2H delafossite CuInO2, copper monovacancy (V_Cu) | r2SCAN with HSE06 band edges | number of singly occupied orbitals in the 0 charge state: 1 | number of singly occupied orbitals in the -1 charge state: 0.00
trigonal ScSiTe3 [P-31m, #162], scandium monovacancy (V_Sc) | r2SCAN+rVV10 with HSE06 band edges (remark: further charges may be stable) | number of singly occupied orbitals in the +1 charge state: 0.00 | number of singly occupied orbitals in the 0 charge state: 1 | number of singly occupied orbitals in the -2 charge state: 1 | number of singly occupied orbitals in the -3 charge state: 0.00
trigonal Sr2Zn2O2SeS [P3m1, #156], zinc-site iron (Fe_Zn), on the 1c lattice site with fractional coordinates 2/3, 1/3, 0.26 | r2SCAN with HSE06 band edges | number of singly occupied orbitals in the +1 charge state: 5 | number of singly occupied orbitals in the 0 charge state: 4 | number of singly occupied orbitals in the -1 charge state: 3
Mg3ZnTe4 [P-43m], V on Mg's site | r2SCAN+rVV10 with HSE06 band edges | number of singly occupied orbitals in the +1 charge state: 2 | number of singly occupied orbitals in the 0 charge state: 3 | number of singly occupied orbitals in the -1 charge state: 4